| crystal | space group | functional | result |
|---|---|---|---|
| KUSe4 | C2/m | HSE06 | computed lowest direct bandgap 1.59 eV |
| MoTeSe | R3m | HSE06 | computed lowest direct bandgap 1.70 eV; computed E_gap with SO coupling 1.14 eV |
| UCe2Li3S6 | C2/m | r²SCAN | computed lowest direct bandgap 0.36 eV |
| In5Bi3S12 | C2/m | HSE06 | computed lowest direct bandgap 2.16 eV; computed E_gap with SO coupling 1.96 eV |
| Rb2TaBr6 | Fm-3m | HSE06 | computed lowest direct bandgap 1.38 eV |
| FeMgRbF6 | Imma | HSE06 | computed lowest direct bandgap 5.15 eV |
| Ga2InTe3 | C2/m | HSE06 | computed lowest direct bandgap 1.89 eV; computed E_gap with SO coupling 1.77 eV; ρ 4.99 g cm⁻³; decomposition energy (negative if stable) 17 meV per atom |
| Y2Sr2O5 | P21/m | r²SCAN | computed lowest direct bandgap 3.68 eV |
| Ba3PbHf2O9 | P-3m1 | HSE06 | computed lowest direct bandgap 4.70 eV; computed E_gap with SO coupling 4.48 eV; computed min. direct gap (incl. SOC) 4.73 eV |
| half-Heusler ZrCoSb | F-43m | HSE06 | computed lowest direct bandgap 2.53 eV |
| K2Se3 | Cmc21 | HSE06 | computed lowest direct bandgap 1.62 eV; computed E_gap with SO coupling 1.49 eV |
| InGeTe3 | P-31m | HSE06 | computed lowest direct bandgap 1.30 eV; computed E_gap with SO coupling 0.77 eV; computed min. direct gap (incl. SOC) 1.00 eV |
| Pb5Bi17O43P5 | Cm | HSE06 | computed lowest direct bandgap 3.74 eV; computed E_gap with SO coupling 3.41 eV; computed min. direct gap (incl. SOC) 3.47 eV |
| LuAuGe | F-43m | HSE06 | computed lowest direct bandgap 0.27 eV |
| CsEuS2O8 | P-3 | HSE06 | computed lowest direct bandgap 3.01 eV |
| defect antifluorite CoLi6O4 | - | HSE06 | computed lowest direct bandgap 4.38 eV |